Simulation summary

tetragonal Pt2 Sc1 Ti1 (P4/mmm, tetragonal)
functional: r²SCAN
formation energy per atom: -1.08 eV/atom

monoclinic antimony(III) oxyfluoride (P21/m, monoclinic)
functional: r2SCAN+rVV10
NN Sb–F separation: 1.96 Å
NN Sb–O separation: 2.00 Å

Zr4ZnGa (P4/mcc)
functional: r²SCAN
average Bader volume per Zr atom: 19.6 Å3
average Bader volume per Zn atom: 20.8 Å3
average Bader volume per Ga atom: 21.7 Å3

(010) monoclinic Ba4 Cs3 K3 O12 Ta2 surface (Cm, monoclinic)
functional: band alignment in G0W0 (on r2SCAN's bands)
remark: a learned potential puts a cut that couldn't be used 0.27 J/m² lower
ionisation energy of the most stable surface (G₀W₀): 3.51 eV
surface G0W0 electron affinity: -1.10 eV